First-principles data

Formula, Space group, Functional, Remark, Result
α-GeS, -, RPBE, it relaxed far from the starting structure, cell volume V (8 atoms) 270.1 Å³; volume per atom 33.76 Å³
Cs3Ta2As4O12Cl, R-3, r²SCAN, -, "cell volume (hexagonal axes, 66 atoms) 1375 Å³"
CoTa2Te6, C2/m, r²SCAN+rVV10, -, volume of the unit cell (18 atoms) 489.4 Å³; volume per atom 27.19 Å³
Hg6S3Se2Te, P31m, GGA-PBEsol, -, unit cell volume 335.3 Å³; number of formula units Z 1
Y31TcAg32, Im-3m, r²SCAN, -, volume of the unit cell 3009 Å³; number of formula units Z 2
Sr2TiNbO6, P4/mmm, GGA-PBEsol, -, volume of the unit cell (10 atoms) 124.4 Å³
Hf4Rh4Sb3As, P-43m, SevenNet-l3i5 (machine-learned potential), -, unit cell volume 246.6 Å³; number of formula units Z 1; volume per atom 20.55 Å³
Pb4CdS3Se2, I4mm, optB88-vdW, -, unit-cell volume 559.6 Å³; number of formula units Z 2; volume per atom 27.98 Å³
Nb4CN3, Cmmm, vdW-DF, -, volume of the conventional unit cell (16 atoms) 181.8 Å³
BaZn2GaSn, Fmm2, GGA-PBEsol, -, cell volume 459.2 Å³; number of formula units Z 4
ordered Cd0.4Zn0.6O, R-3m, r²SCAN, -, cell volume V (hexagonal axes) 332.5 Å³; number of atoms in the cell 30
Ca5Co3Si4O16, P-1, r²SCAN, -, unit cell volume (28 atoms) 351.7 Å³
IrCo2Pt, P4/nmm, GGA-PBEsol, -, unit-cell volume (Z = 2) 100.6 Å³
GaAl5P3As3, P3m1, GGA-PBEsol, -, unit cell volume (Z = 1) 259.5 Å³
Ga5N2Sb3, Cm, GGA-PBEsol, -, unit cell volume (Z = 2) 405.1 Å³
InTe, R3m, PBE+D3(BJ), -, unit cell volume (hexagonal axes) 422.1 Å³; number of atoms in the cell 12
InBrI2, P-1, r²SCAN+D3(BJ)+SOC, -, unit cell volume (Z = 2) 338.0 Å³
Hf4NiGaN2, P-6m2, PET-OMat-S (machine-learned potential), -, conventional cell volume (8 atoms) 119.8 Å³; volume per atom 14.98 Å³
Ti2NbRuN4, P-6m2, r²SCAN+D3(BJ)-ATM, -, volume of the conventional unit cell 80.41 Å³; number of formula units Z 1
Sc6GaP2S3, C2/m, r²SCAN, -, unit cell volume (24 atoms) 447.8 Å³
LuHfTaO6, Cm, r²SCAN, -, cell volume V 209.0 Å³; number of atoms in the cell 18
Fe2Pt9Ga, P4/mmm, r²SCAN, -, volume of the conventional unit cell (Z = 1) 177.0 Å³; volume per atom 14.75 Å³
TiCoCuAl, P4mm, SevenNet-0 (machine-learned potential), -, volume of the conventional unit cell (Z = 1) 52.51 Å³; volume per atom 13.13 Å³
rock-salt HfN, -, LDA, -, unit cell volume 89.11 Å³; number of formula units Z 4
MoRh, P4/mmm, PET-OMat-S (machine-learned potential), -, cell volume V (Z = 1) 29.47 Å³
szomolnokite (FeSO4·H2O), C2/c, r²SCAN+rVV10, -, volume of the conventional unit cell (36 atoms) 355.3 Å³
TaW2N3, P31m, GGA-PBEsol, -, cell volume V (12 atoms) 143.7 Å³
TlNiCo2S6, P-31m, r²SCAN, -, conventional cell volume 206.2 Å³; number of atoms in the cell 10; volume per atom 20.62 Å³
Ti4TaNbP2, Amm2, rev-vdW-DF2, -, unit cell volume 247.6 Å³; number of atoms in the cell 16
ordered LuAs0.25P0.75, Pm-3m, r²SCAN, -, volume of the unit cell (8 atoms) 171.8 Å³
BaTeO2(SO4), P21, r²SCAN, -, unit-cell volume 1101 Å³; number of atoms in the cell 72
Ba2SrThTe7, Imm2, r²SCAN+rVV10, -, volume of the conventional unit cell 822.4 Å³; number of formula units Z 2